crystal, space group, method, remark, result
wurtzite MgS, P63mc, PBEsol+U, -, cell volume 90.04 Å³; number of atoms in the cell 4
monteponite (cadmium oxide), -, rev-vdW-DF2, -, cell volume 107.7 Å³; number of atoms in the cell 8
ScRhAs, P-62m, PBEsol, -, cell volume (9 atoms) 143.7 Å³
B4N3P, P-6m2, PBE+D3(BJ), -, cell volume (Z = 1) 85.54 Å³
MgO, R3m, PET-OMat-S (machine-learned potential), -, "cell volume (hexagonal axes, Z = 9) 220.5 Å³; volume per atom 12.25 Å³"
MgMn2SSe2, Imm2, MACE-MPA-0 (machine-learned potential), not the ground state, cell volume (Z = 2) 303.9 Å³; volume per atom 25.32 Å³
monoclinic Na5Li3S4, Pm, PBEsol, -, cell volume 224.4 Å³; number of formula units Z 1
orthorhombic ScMnCo, Imma, r2SCAN, -, cell volume 180.4 Å³; number of formula units Z 4; volume per atom 15.03 Å³
MnCrF6, P-1, r2SCAN+U+rVV10, -, cell volume 91.68 Å³; number of atoms in the cell 8
hexagonal SrCu3Ag2, P6/mmm, AM05, -, cell volume (6 atoms) 106.2 Å³
triclinic vanadium pentoxide, P-1, PBEsol, -, cell volume 180.6 Å³; number of formula units Z 2
rhombohedral ThTcBr, R-3m, r2SCAN+rVV10, -, cell volume (hexagonal axes) 499.1 Å³; number of formula units Z 6